A neutral Zr vacancy in ScZrTiAl (P4/nmm) (32-atom cell) was studied in DFT (r2SCAN), where its mean outward shift of the defect site's first shell of neighbours equals -0.002 Å and its largest shift of a host atom equals 0.036 Å.